Sc3Ag2Zn3 (P-62m) by r2SCAN meta-GGA → width of the photon-energy range with hyperbolic dispersion 0.00 eV, interband ε_2 averaged over 800–2500 nm 36
Al1 Au4 Mg1 Zn2 (R-3m, rhombohedral) by r2SCAN meta-GGA → width of the photon-energy range with hyperbolic dispersion 0.00 eV, interband ε_2 averaged over 800–2500 nm 24
Ga2 Mg3 Pt1 Y3 (P-62m, hexagonal) by r2SCAN meta-GGA → width of the photon-energy range with hyperbolic dispersion 0.00 eV, interband ε_2 averaged over 800–2500 nm 30
Ga1 La2 Mg3 Ni2 (Cm, monoclinic) by r2SCAN meta-GGA → width of the photon-energy range with hyperbolic dispersion 0.00 eV, interband ε_2 averaged over 800–2500 nm 36
Au1 Pd3 Sn6 (R-3m, rhombohedral) by r2SCAN meta-GGA → width of the photon-energy range with hyperbolic dispersion 0.00 eV, interband ε_2 averaged over 800–2500 nm 41
CaMg3Rh (P21/m) by r2SCAN meta-GGA → width of the photon-energy range with hyperbolic dispersion 0.00 eV, interband ε_2 averaged over 800–2500 nm 41
Ag1 Ni2 Y2 (Cmmm, orthorhombic) by r2SCAN meta-GGA → width of the photon-energy range with hyperbolic dispersion 0.00 eV, interband ε_2 averaged over 800–2500 nm 32
Ag2 Zn7 (Cmcm, orthorhombic) by r2SCAN meta-GGA → width of the photon-energy range with hyperbolic dispersion 0.00 eV, interband ε_2 averaged over 800–2500 nm 44
YMnAl2 (Cmcm) by r2SCAN meta-GGA → width of the photon-energy range with hyperbolic dispersion 0.00 eV, interband ε_2 averaged over 800–2500 nm 24
Al1 Cu1 Mg2 (P4mm, tetragonal) by r2SCAN meta-GGA → width of the photon-energy range with hyperbolic dispersion 0.00 eV, interband ε_2 averaged over 800–2500 nm 51
Au2 Pt1 Sc1 (P4mm, tetragonal) by r2SCAN meta-GGA → width of the photon-energy range with hyperbolic dispersion 0.00 eV, interband ε_2 averaged over 800–2500 nm 11
Au2 Sn7 Sr3 (P2/m, monoclinic) by r2SCAN meta-GGA → width of the photon-energy range with hyperbolic dispersion 0.00 eV, interband ε_2 averaged over 800–2500 nm 50
Pt1 Rh5 Zn6 (Cmmm, orthorhombic) by r2SCAN meta-GGA → width of the photon-energy range with hyperbolic dispersion 0.00 eV, interband ε_2 averaged over 800–2500 nm 16
AuSb2 (Cmcm) by r2SCAN+rVV10 → width of the photon-energy range with hyperbolic dispersion 0.00 eV, interband ε_2 averaged over 800–2500 nm 84
Ca3AuAl3 (C2/m) by r2SCAN meta-GGA → width of the photon-energy range with hyperbolic dispersion 0.00 eV, interband ε_2 averaged over 800–2500 nm 31
Pt1 S2 Sc6 Se3 (C2/m, monoclinic) by r2SCAN meta-GGA → width of the photon-energy range with hyperbolic dispersion 0.00 eV, interband ε_2 averaged over 800–2500 nm 27
Ba2Pd3Sn4Ge (P-4m2) by r2SCAN meta-GGA → width of the photon-energy range with hyperbolic dispersion 0.00 eV, interband ε_2 averaged over 800–2500 nm 40
Ba2 Ir3 Pt1 Sb4 (P-4m2, tetragonal) by r2SCAN meta-GGA → width of the photon-energy range with hyperbolic dispersion 0.00 eV, interband ε_2 averaged over 800–2500 nm 31
Ag2 Cu1 Pd6 (Fmmm, orthorhombic) by r2SCAN meta-GGA → width of the photon-energy range with hyperbolic dispersion 0.00 eV, interband ε_2 averaged over 800–2500 nm 37
Pt8 Te1 (I4/mmm, tetragonal) by r2SCAN meta-GGA → width of the photon-energy range with hyperbolic dispersion 0.00 eV, interband ε_2 averaged over 800–2500 nm 76